Calculated properties

crystal	symmetry	case	functional	remark	result
cordierite (Al4Mg2O18Si5)	-	substitutional F impurity at the O site (FO), position 8l, fractional coordinates 0.25, 0.54, 0, optimal growth conditions for incorporating the defect	r2SCAN with HSE06 band edges	-	formation energy E_f of the defect with charge +1 for a Fermi level at the top of the valence band -2.58 eV; formation energy E_f of the defect with charge 0 for a Fermi level at the top of the valence band 3.08 eV; formation energy E_f of the defect with charge -1 for a Fermi level at the top of the valence band 7.65 eV
Ga4SnO7	Pmn21	Nd on Sn's site, in the growth that favours it most	r2SCAN with HSE06 band edges	further charges may be stable	formation energy E_f of the defect with charge +1 for a Fermi level at the top of the valence band -1.42 eV